Computed values

crystal  space group  functional  result
ZrO2  Pca21  DFT-PBE  cell volume V 139.4 Å³; number of formula units Z 4
orthorhombic FeCoNiPt  Pmmm, no. 47  DFT-PBEsol  conventional cell volume (4 atoms) 47.73 Å³; volume per atom 11.93 Å³
Cs6K7  P63/mmc  DFT-r2SCAN  conventional cell volume 2541 Å³; number of formula units Z 2; volume per atom 97.73 Å³
orthorhombic Cu5As  Cmmm, no. 65  DFT-r2SCAN  cell volume 147.4 Å³; number of atoms in the cell 12
L12 LuPt3  Pm-3m, no. 221  r2SCAN+D3  cell volume V (Z = 1) 65.48 Å³
cubic Ca2RuH6  Fm-3m, no. 225  DFT (LDA)  volume of the unit cell 348.6 Å³; number of atoms in the cell 36; volume per atom 9.682 Å³
rhombohedral LiBeP  R-3m, no. 166  DFT-r2SCAN  unit cell volume (hexagonal axes) 239.5 Å³; number of formula units Z 6; volume per atom 13.31 Å³
cubic Cs2AgBiCl6  -  DFT-HSE06  volume of the unit cell (40 atoms) 1293 Å³